## La2Sn2O7 [Fd-3m]
derived from a search for surface states (r²SCAN) results
remark: a learned potential puts a cut that couldn't be used 0.37 J/m² lower
surface-to-bulk band gap ratio (semilocal DFT): 44 %

## SrSi4O9 [P21]
derived from a search for surface states (r²SCAN) results
surface-to-bulk band gap ratio (semilocal DFT): 94 %

## CH3NH3TlGe2Cl6 [P1]
derived from a search for surface states (r²SCAN+rVV10) results
surface-to-bulk band gap ratio (semilocal DFT): 99 %